[PBEsol+SOC] U₂SbN₂ (100) surface (I4/mmm, tetragonal), d_slab = 7.6 Å (remark: doubtful): density of states N(E) averaged over approximately E_F ± 0.2 eV = 1.760 states/eV per atom, maximum local spin moment = 0.775 Bohr magnetons, highest atom-resolved orbital moment m_L in absolute value = 1.126 Bohr magnetons
[r2SCAN-L] IrPd₃Al₄ (P4/mmm, tetragonal): density of states N(E) averaged over approximately E_F ± 0.2 eV = 0.278 states/eV per atom
[r2SCAN meta-GGA] Sc2Zr3N4 (P-3m1), (10-10) surface, 11.1 Å film: density of states N(E) averaged over approximately E_F ± 0.2 eV = 0.445 states/eV per atom
[GGA-PBEsol] LaPdCuSn₂ (100) surface (P4/nmm, tetragonal), d_slab = 9.0 Å: density of states N(E) averaged over approximately E_F ± 0.2 eV = 0.630 states/eV per atom
[r2SCAN meta-GGA] Sc₅Ru₄Rh (P4/mmm, tetragonal): density of states N(E) averaged over approximately E_F ± 0.2 eV = 0.677 states/eV per atom
[r2SCAN+D3(BJ)] Ta₂Te₃ (C2/m, monoclinic): density of states N(E) averaged over approximately E_F ± 0.2 eV = 0.336 states/eV per atom
[HSE06 hybrid DFT] TiMo₂CN₂ (Cm, monoclinic): density of states N(E) averaged over approximately E_F ± 0.2 eV = 0.090 states/eV per atom
[HSE06 hybrid DFT] TaMoAs₂ (Imm2, orthorhombic), ε_biax = +1% in the (100) plane: density of states N(E) averaged over approximately E_F ± 0.2 eV = 0.273 states/eV per atom, avg. Fermi velocity v_F = 5.714 10⁵ m/s
[SCAN+rVV10] AlMo₇ (P4/mmm, tetragonal): density of states N(E) averaged over approximately E_F ± 0.2 eV = 0.723 states/eV per atom
[GGA-PBEsol] epsilon-tantalum nitride (P6̄2m, hexagonal), +3% axial strain in the [11̄00] direction (remark: doubtful: the average over energy may be far from the value at the Fermi level itself, and can even change the other way): density of states N(E) averaged over approximately E_F ± 0.2 eV = 0.107 states/eV per atom
[r2SCAN meta-GGA] HfNi₂Si₂ (I4/mmm, tetragonal), under uniaxial strain of +1% in the [110] direction, other dimensions fixed: density of states N(E) averaged over approximately E_F ± 0.2 eV = 0.485 states/eV per atom, strain energy per atom = 1.051 meV atom⁻¹, σ (uniaxial, tension positive) = 2.767 GPa
[GGA-PBEsol] ScHfP₂ (R3̄m, rhombohedral): density of states N(E) averaged over approximately E_F ± 0.2 eV = 0.348 states/eV per atom, avg. Fermi velocity v_F = 6.888 10⁵ m/s, Voigt–Reuss–Hill shear modulus = 80.21 GPa, modulus of elasticity (Hill average) = 198.8 GPa, elastic tensor component C11 = 229.6 GPa, elastic tensor component C12 = 62.17 GPa
[r2SCAN+D3(BJ)+SOC] SrMg₂Zn₂In₂ (112̄0) surface (R3̄m, rhombohedral), d_slab = 6.9 Å (remark: doubtful): density of states N(E) averaged over approximately E_F ± 0.2 eV = 0.374 states/eV per atom
[r2SCAN meta-GGA] TaTi₂W₂Mo (Amm2, orthorhombic): density of states N(E) averaged over approximately E_F ± 0.2 eV = 0.979 states/eV per atom, intraband plasma frequency ω_p (isotropic average) = 5.344 eV, (ρλ)_avg over directions = 8.164 10⁻¹⁶ Ω m²
[r2SCAN meta-GGA] VPd₂Pt (P4/mmm, tetragonal), (100) biaxial strain, ε_∥ = -2.4%, ε_⊥ = 0: density of states N(E) averaged over approximately E_F ± 0.2 eV = 0.820 states/eV per atom, avg. Fermi velocity v_F = 2.989 10⁵ m/s, spin polarization near the Fermi level = 71.88 %, maximum local spin moment = 1.615 Bohr magnetons, strain energy per atom = 26.41 meV atom⁻¹, average in-plane stress (tensile positive) = -12.86 GPa
[DFT-LDA] V3W (P4/mmm): density of states N(E) averaged over approximately E_F ± 0.2 eV = 1.355 states/eV per atom, avg. Fermi velocity v_F = 4.061 10⁵ m/s
[r2SCAN+rVV10] Y₃CoAl₃Si₂ (P6̄2m, hexagonal): density of states N(E) averaged over approximately E_F ± 0.2 eV = 0.261 states/eV per atom
[r2SCAN meta-GGA] IrNiO4, (001) film, about 10 Å thick (on the ordered crystal's own axes): density of states N(E) averaged over approximately E_F ± 0.2 eV = 0.457 states/eV per atom, spin polarization near the Fermi level = 22.36 %, maximum local spin moment = 1.059 Bohr magnetons
[HSE03] Rh₂ZnIn (P4/mmm, tetragonal): density of states N(E) averaged over approximately E_F ± 0.2 eV = 0.278 states/eV per atom, avg. Fermi velocity v_F = 7.208 10⁵ m/s
[HSE06 hybrid DFT] Cu7Ag2 (P-31m), +1.5% shear strain between [0001] and [1-100] (remark: doubtful): density of states N(E) averaged over approximately E_F ± 0.2 eV = 0.197 states/eV per atom
[HSEsol] rock-salt ZrN (Fm-3m), -3% biaxial strain in the (111) plane: density of states N(E) averaged over approximately E_F ± 0.2 eV = 0.264 states/eV per atom, avg. Fermi velocity v_F = 11.79 10⁵ m/s
[r2SCAN meta-GGA] CaCd₂PdPt (Cmcm, orthorhombic), at the lattice parameters of CaMg₂PdPt: density of states N(E) averaged over approximately E_F ± 0.2 eV = 0.329 states/eV per atom
[DFT-LDA] MoIrAu (P2₁/m, monoclinic), at the lattice parameters of MoIrNi: density of states N(E) averaged over approximately E_F ± 0.2 eV = 0.565 states/eV per atom
[HSE06 hybrid DFT] rock-salt YSe (Fm-3m), +1.6% uniaxial strain along [001]: density of states N(E) averaged over approximately E_F ± 0.2 eV = 0.451 states/eV per atom, avg. Fermi velocity v_F = 9.211 10⁵ m/s, strain energy per atom = 3.306 meV atom⁻¹, σ (uniaxial, tension positive) = 2.840 GPa